- chalcopyrite cadmium germanium phosphide: DFT-r2SCAN conduction band edge slope dE_c/dT at 300 K with fixed lattice parameters -0.18 meV/K, zero-point renormalization of the conduction band minimum at fixed lattice parameters -29 meV, CB edge energy shift ΔE_c at 300 K excluding lattice expansion -66 meV
- wolframite-type GaTaO4 in P2/c: DFT-r2SCAN temperature coefficient of the valence band edge at 300 K (fixed lattice) 0.49 meV/K, fixed-lattice zero-point renormalisation of the valence band edge 313 meV, electron–phonon renormalisation of the valence band maximum at 300 K with fixed lattice parameters 393 meV
- BeCdGe2As4 in #82: DFT-r2SCAN conduction band edge slope dE_c/dT at 300 K with fixed lattice parameters -0.16 meV/K, zero-point renormalization of the conduction band minimum at fixed lattice parameters -23 meV, CB edge energy shift ΔE_c at 300 K excluding lattice expansion -56 meV
- TmAcW2N6 in #15: DFT-r2SCAN conduction band edge slope dE_c/dT at 300 K with fixed lattice parameters -0.31 meV/K, zero-point renormalization of the conduction band minimum at fixed lattice parameters -182 meV, CB edge energy shift ΔE_c at 300 K excluding lattice expansion -241 meV